First-principles data

| Crystal | Space group | Theory | Result |
|---|---|---|---|
| orthorhombic beryllium imide (BeNH) | Pmn2$_{1}$, orthorhombic | DFT (r2SCAN) | unit cell volume (Z = 2) 51.30 Å³ |
| monoclinic GeSi$_{2}$O$_{6}$ | C2, monoclinic | MACE-MPA-0 (machine-learned potential) | unit cell volume 244.8 Å³; number of atoms in the cell 18 |